{"compound": "orthorhombic ZnMoTeO₆", "space_group": "No. 18", "method": "r2SCAN+D4", "exfoliation energy without the dispersion term [meV/Å²]": 14.4}